compound & space group & theory & calculated energy difference ΔE (absorption onset minus band gap) [eV] & direct-transition absorption onset at α = 10 × 10⁴ cm⁻¹ [eV] & direct-transition absorption coefficient α(589 nm) [per μm] & limiting efficiency of a 0.5-micrometre-thick solar cell based on the direct absorption spectrum [%] \\
\hline
K$_2$Ag$_2$TiS$_4$ & No. 132 & r2SCAN+rVV10 shifted to the HSE06 gap & 0.49 & 3.46 & 0.00 & 5.8 \\
PbAt2 & P63mc & r2SCAN shifted to the HSE06 gap + SOC & 0.10 & 1.61 & 18 & 25.1 \\